Within PET-OMAD-S (machine-learned potential), KNa2Ag3SbP in #160 is found to have a cell volume V (hexagonal axes) of 585.3 Å³ and a number of formula units Z of 3.
Within r²SCAN, ZnReF6 in #148 is found to have a unit cell volume (hexagonal axes) of 311.2 Å³ and a number of formula units Z of 3.